Computed values

Compound  Symmetry  Functional  Result
TlVCl4  I41/amd  r2SCAN+U+rVV10  Tl-site Vzz -3.17 ×10²¹ V/m²; η of the EFG at Tl 0.00; V-site Vzz -1.54 ×10²¹ V/m²; η of the EFG at V 0.00; V NQCC (absolute value) 1.93 MHz; frequency of the uppermost V NQR line 0.414 MHz
Y5Pd2In4  Pbam  DFT (r2SCAN)  Pd-site Vzz 12.6 ×10²¹ V/m²; η of the EFG at Pd 0.42; Pd NQCC (absolute value) 202 MHz; frequency of the uppermost Pd NQR line 58.6 MHz
Pd6In2H  Fm-3m  DFT (r2SCAN)  Pd-site Vzz -5.99 ×10²¹ V/m²; η of the EFG at Pd 0.00; Pd NQCC (absolute value) 95.5 MHz; frequency of the uppermost Pd NQR line 28.7 MHz; In-site Vzz 0.00 ×10²¹ V/m²; H-site Vzz 0.00 ×10²¹ V/m²
Ca3Ta3MoN8  R-3m  DFT (r2SCAN)  Ca-site Vzz -3.17 ×10²¹ V/m²; η of the EFG at Ca 0.39; Ca NQCC (absolute value) 3.13 MHz; frequency of the uppermost Ca NQR line 0.660 MHz; Ta-site Vzz 10.4 ×10²¹ V/m²; η of the EFG at Ta 0.57
Ag3SbO4  P4122  DFT (r2SCAN)  Sb-site Vzz 4.44 ×10²¹ V/m²; η of the EFG at Sb 0.08; Sb NQCC (absolute value) 58.3 MHz; frequency of the uppermost Sb NQR line 17.5 MHz
La5Ni2Cu  I4/mcm  DFT (r2SCAN)  Ni-site Vzz -5.01 ×10²¹ V/m²; η of the EFG at Ni 0.12; Ni NQCC (absolute value) 19.6 MHz; frequency of the uppermost Ni NQR line 9.83 MHz; Cu-site Vzz 0.74 ×10²¹ V/m²; η of the EFG at Cu 0.00
CsUPuO6  Imma  r2SCAN+U  Cs-site Vzz -0.24 ×10²¹ V/m²; η of the EFG at Cs 0.68; Cs NQCC (absolute value) 0.020 MHz; frequency of the uppermost Cs NQR line 0.004 MHz
Ni2Sn2Sb  P21/m  DFT (r2SCAN)  Sb-site Vzz -7.84 ×10²¹ V/m²; η of the EFG at Sb 0.39; Sb NQCC (absolute value) 103 MHz; frequency of the uppermost Sb NQR line 30.0 MHz
RbNbS3  Cmc21  r2SCAN+rVV10  Rb-site Vzz 1.77 ×10²¹ V/m²; η of the EFG at Rb 0.27; Rb NQCC (absolute value) 5.72 MHz; frequency of the uppermost Rb NQR line 2.90 MHz; Nb-site Vzz 8.59 ×10²¹ V/m²; η of the EFG at Nb 0.07
Mn4(C2O4)(PO4)2·2H2O  P21/c  r2SCAN+U+rVV10  C-site Vzz 3.61 ×10²¹ V/m²; η of the EFG at C 0.32; P-site Vzz -1.41 ×10²¹ V/m²; η of the EFG at P 0.54
CuGeSe3  C2/m  r2SCAN+rVV10  Cu-site Vzz -2.76 ×10²¹ V/m²; η of the EFG at Cu 0.11; Cu NQCC (absolute value) 14.7 MHz; frequency of the uppermost Cu NQR line 7.36 MHz; Ge-site Vzz -1.62 ×10²¹ V/m²; η of the EFG at Ge 0.16
SrCeInBr6  P-31c  r2SCAN+U  Sr-site Vzz 1.37 ×10²¹ V/m²; η of the EFG at Sr 0.00; Sr NQCC (absolute value) 10.1 MHz; frequency of the uppermost Sr NQR line 1.69 MHz; In-site Vzz 0.60 ×10²¹ V/m²; η of the EFG at In 0.00